NiFeZr₂Sb₂ in I-42d, at 300 K / DFT (r2SCAN) / phonon frequency below which 50% of the heat is carried for a grain size of 100 nm: 110 1/cm / phonon frequency below which 90% of the heat is carried for a grain size of 100 nm: 175 1/cm
FeMnNiS₄(001) slab in Imma / DFT (r2SCAN) / work function φ: 6.15 eV
Al₂GaPdSc₃Ge₂ in Amm2 / DFT (r2SCAN) / number of 4p electrons per germanium atom in filled states: 3.2 / EF-referenced center of mass of the occupied Ge 4p partial DOS: -3.54 eV
Ba₇FeB₆O₁₈ in R-3 / r2SCAN+U / shear modulus: 26.1 GPa / E-modulus: 69.2 GPa / Poisson's coefficient ν: 0.33 / calculated density: 4.81 g/cm³ / bulk modulus of elasticity: 64.6 GPa / universal elastic anisotropy (AU): 0.24
InCd₂LiTe₄ in I-42m / HSE06, with r2SCAN's spin-orbit correction / calculated band gap Eg in the photovoltaic cell: 1.68 eV
Ta4Mn2Si5 in Ibam / DFT (r2SCAN) / density of states at the Fermi energy including spin-orbit interaction: 0.38 per eV per atom / atomisation energy per atom including spin-orbit effects: 5.94 eV atom⁻¹
SnNa₄Se₄(001) slab in P-42₁c, 10.9 Å film / PBEsol+D3(BJ) / E_vac − E_CBM: 3.97 eV
WTlBr₆ in C2/c / r2SCAN+U+rVV10 / average volume per atom: 31.6 Å^3/atom
Ruddlesden–Popper Fe₂Tb₂SrO₇ / hybrid DFT (HSE06) (remark: 4f levels left out) / calculated minimum direct band gap: 3.96 eV
P63/mmc Tb(10-10) on I41md NbAs(001) / r2SCAN+rVV10 / smallest cross-interface atomic separation: 2.93 Å
BaMnFeF7 in P21/c / r2SCAN+U shifted to the HSE06 gap / n∞: 1.60 / ε∞: 2.55 / RI at 589 nm: 1.64 / long-wavelength birefringence: 0.018 / Δn at 589 nm: 0.026 / Abbe number: 11
PdMgSr in P2₁/c / DFT (r2SCAN) / spectral bandwidth of optical hyperbolicity: 0.00 eV / C* (CIE L*C*h): 12 / perceptual lightness L*: 83 / CIE a*: 1 / b*: 12 / minimum plasma energy over polarizations: 3.61 eV
InPtIrZr in I-4m2 / DFT (r2SCAN) / CIELAB lightness L*: 79 / colour parameter a*: 0.00 / b* coordinate in CIELAB colour space: 1 / C*ab: 1
TiAg₃RbSe₄ in P-43m / r2SCAN+rVV10 / number of 4p electrons per selenium atom in filled states: 4.8 / Se 4p-band center vs. VBM (occupied states): -2.68 eV
Zr₂YN₃ in P-3m1, spin-orbit: if heavy / DFT (r2SCAN) / r2SCAN logarithmically averaged phonon energy ħω_log, with the spin-orbit coupling correction if any: 32.2 meV / defect-free London length λL: 41 nm / ξ_clean (r²SCAN, incl. spin-orbit coupling correction, if any): 113 nm / superconducting gap variation across the Fermi surface (r2SCAN, SOC-corrected where applicable): 46 % / λep⟨(ħω)²⟩ in r²SCAN, including any correction for spin–orbit coupling: 1007 meV²
15R-zinc monosulfide in R3m, S vacancy, site 3a at 0 0 0.58 / r2SCAN with HSE06 band edges / ZPL position for hole capture by a center of charge +1: 2.00 eV / relaxation energy E_rel (hole capture, initial charge +1): 1.19 eV / mean phonon energy of the q → q + 1 hole-capture transition with q = +1: 17 meV / lower bound to the Huang-Rhys S factor for hole capture at a centre in charge state +1: 70.0 / classical hole capture barrier from the configuration coordinate diagram (initial charge +1): 0.14 eV / peak emission energy Eem for hole capture at charge +1 (if radiative): 0.81 eV
ordered Mg₀.₂Cd₀.₈S in R3m / DFT (r2SCAN) / powder d_eff: 9.29 pm/V / max. d_SHG (all polarizations parallel): 12.9 pm/V / Miller coefficient: 0.137 pm/V
Pt3Te4 on AlN(0001) / r2SCAN with HSE06 band edges (remark: this method failed its lab check) / φBn: 1.46 eV / φBp: 4.15 eV
C₂₄H₂₂Cl₂N₄O₆ in P-1 / r2SCAN+rVV10 / E_hull: 276 meV per atom / atomisation energy per atom: 4.98 eV atom⁻¹ / calculated density: 1.62 g/cm³
B13O2 in R-3m / r2SCAN-L / average volume per atom: 7.4 Å^3/atom
NiZnGe₂O₆ in R3 / r2SCAN+U / calculated density: 6.22 g/cm³ / signed distance to the hull of all other phases (positive above): 40 meV per atom
Cd₂Li₂CsCl₇ in I4/mmm / r2SCAN+rVV10 / E_hull: 16 meV per atom / atomisation energy per atom: 3.15 eV atom⁻¹ / calculated density: 3.62 g/cm³
NaScS2 in R-3m, +3% uniaxial strain along [11-20], other dimensions held / optPBE-vdW / strain energy: 5.999 meV per atom / σ_uniaxial (tensile > 0): 3.303 GPa
WPO₄F in C2/c, neutral F vacancy, 28-atom cell / DFT (r2SCAN) / mean density of states in a window of roughly ±0.4 eV centred on EF: 0.476 states/eV per atom